Simulation summary

Formula & Symmetry & Functional & E$_{hull}$ [meV per atom] & Cohesive energy [eV atom⁻¹] & Crystal density [g/cm3] & Energy of formation including the spin-orbit interaction [eV atom⁻¹] \\
\hline
tetragonal K$_3$PtF$_7$ & P4/mbm & r2SCAN meta-GGA & 22 & 3.77 & 4.18 & -2.473 \\